Computed values

| Compound | Space group | Functional | Result |
|---|---|---|---|
| trigonal In₄N₃As | P3m1 | SOGGA | cell volume V (8 atoms) 143.4 Å³ |
| monoclinic Cd₂Hg₃ZnSe₃Te₃ | Cm | Stillinger-Weber (force field) | cell volume V (Z = 2) 716.1 Å³ |
| monoclinic Tl₂TiI₄Br₂ | C2/m | r²SCAN+rVV10 | cell volume V (Z = 2) 620.6 Å³ |
| orthorhombic CdZnSeTe | I2₁2₁2₁ | HSE06 | cell volume V 461.9 Å³; number of formula units Z 4; volume per atom 28.87 Å³ |
| Zr2SnSe6 | P-31m | PET-OMat-S+D3(BJ) (machine-learned potential) | cell volume V 225.0 Å³; number of formula units Z 1 |
| monoclinic C₄H₇I₂NS₂ | Cc | PBEsol+D3 | cell volume V 887.7 Å³; number of atoms in the cell 64; volume per atom 13.87 Å³ |
| Ba3Ta6Si4O26 | P-62m | BEEF-vdW | cell volume V 563.5 Å³; number of atoms in the cell 39 |
| cubic Cs₂SiF₆ | Fm3̄m | PET-MAD-S 1.6 (machine-learned potential) | cell volume V 701.1 Å³; number of formula units Z 4; volume per atom 19.47 Å³ |
| monoclinic ordered Si₀.₅Sn₀.₂₅Ge₀.₂₅ | Pm | GFN1-xTB (tight binding) | cell volume V 198.6 Å³; number of atoms in the cell 8 |
| Mg3Y3PtSi2 | P-62m | r2SCAN | cell volume V 192.4 Å³; number of atoms in the cell 9 |
| monoclinic Ca₄Ni₄Al | C2/m | r²SCAN+rVV10 | cell volume V 362.6 Å³; number of formula units Z 2; volume per atom 20.14 Å³ |
| cubic Ba₂TbReO₆ | Fm3̄m | r2SCAN | cell volume V (Z = 4) 593.6 Å³; volume per atom 14.84 Å³ |